Formula	Space group	System	Functional	Remark	Result	measured
Ga4B2As3Sb3	P3m1	+0.5% biaxial strain in the (0001) plane	PBEsol+D3(BJ)	-	cell volume per atom 22 Å³ per atom	-
Si	Fd-3m	Zn migration by the interstitial mechanism, diamond-cubic, charge +2	r²SCAN	-	migration barrier for 3D diffusion 0.36 eV	-
Bi2Ti2O7	C2/m	mobile electrons	r²SCAN with spin–orbit coupling	-	peak relaxation-time-normalized power factor at room temperature 6.4 ×10¹⁰ W/(m K² s); peak relaxation-time-normalized power factor at 600 K 17 ×10¹⁰ W/(m K² s); peak relaxation-time-normalized power factor at 900 K 23 ×10¹⁰ W/(m K² s)	-
Ga3AlPAs3	Pmm2	+1.5% biaxial strain in the (001) plane, other dimensions held	GGA-PBEsol	doubtful	mean clamped-ion dielectric constant 12.34; long-wavelength refractive index n∞ averaged over polarisation directions 3.513	-
AuInTe2	I-42d	-	r²SCAN	-	net magnetic moment μ 0.0 μ_B/atom	-
In6GaAlN8	P3m1	-	GGA-PBEsol	-	harmonic average of the effective mass of holes over crystal directions 0.145 m₀	-
KBr2Cl6	C2/c	-	r²SCAN+rVV10	-	Br atomic magnetic moment μ(Br) 0.12 μB	-
LiRuGa2	Fm-3m	-	r²SCAN	-	unscreened Drude plasma frequency ħω_p 6.72 eV; lowest plasmon energy ħω_pl 3.78 eV; width of the transparency window above the plasmon 0.00 eV; LSPR quality factor −ε′/ε″ (λ = 633 nm) 0.43; solar absorptivity of the opaque material 32 %; fraction of daylight transmitted by a 10-nm-thick film 26 %	-
Ti2RhPd	P4/mmm	-	r²SCAN	-	dip position in the reflection spectrum 470 nm; reflectivity at the bottom of the spectral dip 47 %	-
Ba2CaAl2P4	C2/m	Li on Ca's site, in the growth that favours it most	r²SCAN+rVV10 with HSE06 band edges	-	ΔEf(q = +1) with the Fermi energy at the VBM 1.31 eV; ΔEf(q = -1) with the Fermi energy at the VBM 1.69 eV	-
Nb6MoW3	Amm2	-	PBEsol+DMFT	-	max. long-lived d moment (PM state) 0.090 μB; largest instantaneous d-electron local moment 1.744 μB; quasiparticle mass enhancement 1.062	-
LaY7O12	C2/c	free holes	r²SCAN with spin–orbit coupling	The holes are so heavy that they may hop rather than move in bands, which the calculation assumes	Seebeck coefficient (1e+18 cm⁻³ doping, 300 K) 752 uV/K; Seebeck coefficient (1e+19 cm⁻³ doping, 300 K) 554 uV/K; Seebeck coefficient (1e+20 cm⁻³ doping, 300 K) 356 uV/K; Seebeck coefficient (1e+21 cm⁻³ doping, 300 K) 165 uV/K	-
InTe	R-3m	at 300 K	r²SCAN+rVV10	-	median free path of the heat carriers 92 nm; median vg of heat-carrying phonons 1.5 km s⁻¹; median lifetime of heat-carrying phonons 59 ps	-
AgGeBO4	I-4	-	r²SCAN	-	powder d_eff 2.08 pm/V; maximum second-order NLO coefficient d for co-polarized fundamental and SH waves 2.84 pm/V; Miller's delta 0.164 pm/V	-
ZrHf2O	Cmmm	-	GGA-PBEsol	-	cell volume per atom 17 Å³ per atom	-
Pd3Cd	P6_3/mmc	-	r²SCAN	-	density ρ 11.26 g/cm^3; mean nearest-neighbour (NN) spacing 2.803 Å; unit-cell parameter a 5.635 Å; c lattice constant 4.629 Å; mean distance between the cadmium site and the 12 closest atoms 2.827 Å	-
AsSe2	C2	-	DD-RSH-CAM with spin-orbit coupling	-	calculated band gap 2.2 eV	-
UTa2OS6Cl6	P-1	-	r²SCAN+rVV10	-	opposite-spin valence band edge below the VBM 0.80 eV; width of the fully spin-polarized energy window above the CBM 0.75 eV	-
pyrite-type ZnSe2	Pa-3	-	r²SCAN	-	bulk-to-shear modulus ratio 2.19; speed of longitudinal sound waves 4.25 km s⁻¹; sound velocity vT (shear mode) 2.26 km s⁻¹; mean sound speed 2.53 km s⁻¹; ΘD 273 K; minimum lattice contribution to the thermal conductivity 0.64 W/mK	-
RhNiAs	F-43m	-	GGA-PBEsol	-	unit-cell parameter a 5.544 Å; density ρ 9.218 g/cm^3; mean nearest-neighbour (NN) spacing 2.401 Å	RhNiAs (zaccariniite, Cu2Sb type, P4/nmm): density 10.19 g/cm³ (calculated from X-ray cell)
Y2Ir2Co	Immm	at 15 GPa	N12	-	cell volume per atom 17 Å³ per atom	-
SrTeSe2	Pm	Sb_Se defect, site 2c at -0.01 0.25 0.65, in the growth that favours it most	r²SCAN+rVV10 with HSE06 band edges	further charges may be stable	energy of defect formation with the Fermi level at the gap centre 1.71 eV	-
Fe2Sn(PO4)3	R-3c	-	r²SCAN+U	-	m* of holes parallel to the (001) plane 6.2 m₀; hole effective mass along c 2.7 m₀	-
MgBeSiC2	P3m1	-	HSE06+D3	-	calculated smallest direct gap 4.12 eV; density ρ 3.12 g/cm^3; energy relative to competing phases 38 meV/atom	-
amorphous Hf0.77Si0.15Zr0.08O1.405N0.396	-	-	r²SCAN+rVV10	a learned potential made the glass	harmonic phonon specific heat at 100 K 0.122 kJ/(kg K); harmonic phonon specific heat at 150 K 0.179 kJ/(kg K); harmonic phonon specific heat at 200 K 0.225 kJ/(kg K); harmonic phonon specific heat at 250 K 0.261 kJ/(kg K); harmonic phonon specific heat at room temperature 0.288 kJ/(kg K); harmonic phonon specific heat at 400 K 0.324 kJ/(kg K)	-
CaAu2Zn2In	P-3m1	-	r²SCAN	-	mean Bader effective charge QB of Ca 1.45 e; mean Bader effective charge QB of Au -1.15 e; mean Bader effective charge QB of Zn 0.18 e; mean Bader effective charge QB of In 0.50 e	-
Ag2InSnS4	Pmn2_1	-	r²SCAN+rVV10	-	Vzz(Sn) 2.27 ×10²¹ V/m²; (Vxx − Vyy)/Vzz at the Sn site 0.09	-
Ba7As3	P6_3mc	-	r²SCAN+rVV10	-	elastic stiffness C11 41.2 GPa; elastic stiffness C12 14.8 GPa; elastic stiffness C13 11.2 GPa; elastic stiffness C33 27.4 GPa; elastic stiffness C44 10.9 GPa	-
YAsS	I4/mmm	-	r²SCAN	-	Vzz(S) -2.54 ×10²¹ V/m²; (Vxx − Vyy)/Vzz at the S site 0.00; modulus of the sulfur nuclear quadrupole coupling e²Qq/h 4.26 MHz; position of the highest-frequency peak in the sulfur NQR spectrum 2.13 MHz	-
KLiAg2Cl6	P1	-	r²SCAN+rVV10	-	Vzz(K) -0.82 ×10²¹ V/m²; (Vxx − Vyy)/Vzz at the K site 0.84; modulus of the potassium nuclear quadrupole coupling e²Qq/h 1.19 MHz; position of the highest-frequency peak in the potassium NQR spectrum 0.662 MHz; Vzz(Li) -0.07 ×10²¹ V/m²; (Vxx − Vyy)/Vzz at the Li site 0.37	-
CuV2O6	P-1	-	r²SCANh	the magnetic order is undecided	net magnetic moment μ 0.1 μ_B/atom	-
Hf3Si	Pm-3m	(110) surface, top layer a half layer of HfSi, then 2 Hf	r²SCAN	-	outward displacement of the outermost Hf atoms relative to the slab centre -0.05 Å; outward displacement of the outermost Si atoms relative to the slab centre -0.28 Å	-